Compound	Symmetry	Theory	Result
tin	C2/m	DFT-r2SCAN	volume of the conventional unit cell (16 atoms) 589.1 Å³; volume per atom 36.82 Å³
InPS4	I-4	B3LYP	unit cell volume 328.2 Å³; number of atoms in the cell 12
ZnCd₂Mg₂Se₅	Cm	MACE-MPA-0 (machine-learned potential)	cell volume V (20 atoms) 551.6 Å³
MnPd2Zn	I4/mmm	DFT-r2SCAN	volume of the conventional unit cell 114.8 Å³; number of atoms in the cell 8; volume per atom 14.35 Å³
Al₄NbZr	F4̄3m	DFT-PBEsol	unit cell volume 394.2 Å³; number of formula units Z 4; volume per atom 16.43 Å³
MoPt3	I4/mmm	MACE-MPA-0 (machine-learned potential)	unit cell volume 123.2 Å³; number of formula units Z 2
W₂GeSi₃	P2/m	PET-OMat-S (machine-learned potential)	unit cell volume (12 atoms) 169.2 Å³
MoTi	Cmmm	LAK	volume of the conventional unit cell 66.60 Å³; number of atoms in the cell 4
Fe₅Zr	P6/mmm	DFT-r2SCAN	volume of the unit cell (Z = 1) 83.22 Å³; volume per atom 13.87 Å³
SnNaAs	P6₃mc	DFT-r2SCAN	unit cell volume 169.4 Å³; number of atoms in the cell 6
calcium titanate	R3c	DFT-PBEsol	conventional cell volume (hexagonal axes, Z = 6) 336.3 Å³
Ag₂SrGeS₃Se	P2	DFT-r2SCAN	volume of the conventional unit cell (16 atoms) 375.0 Å³